Ag2GaAlO4 [I-4]; DFT-HSE06; volume of the unit cell (16 atoms): 211.4 Å³
CuAgAl2S3Te [Cm]; DFT-PBEsol; conventional cell volume (16 atoms): 338.7 Å³